* cubic Dy4PdGa12 (Im-3m): r²SCAN hull distance 0.0 meV/atom, density of states at the Fermi level 0.18 per eV per atom, bare Sommerfeld coefficient 7.5 mJ/(mol K²), mass per unit volume 8.46 g/cc
* orthorhombic YbNiGa4 (Cmcm): r²SCAN hull distance 0.0 meV/atom, cohesive energy 3.53 eV per atom, density of states at the Fermi level 0.37 per eV per atom, bare Sommerfeld coefficient 5.22 mJ/(mol K²), mass per unit volume 8.50 g/cc, DFT+SOC formation energy -0.534 eV per atom
* trigonal K3Ag2PbF9 (P-3m1): r²SCAN hull distance 66 meV/atom, cohesive energy 3.49 eV per atom, density of states at the Fermi level 0.28 per eV per atom, bare Sommerfeld coefficient 9.9 mJ/(mol K²), mass per unit volume 4.40 g/cc, DFT+SOC formation energy -2.204 eV per atom
* tetragonal La2Ni3RuSn4 (P-4m2): r²SCAN hull distance 36 meV/atom, cohesive energy 4.65 eV per atom, density of states at the Fermi level 0.54 per eV per atom, bare Sommerfeld coefficient 12.8 mJ/(mol K²), mass per unit volume 8.29 g/cc, DFT+SOC formation energy -0.533 eV per atom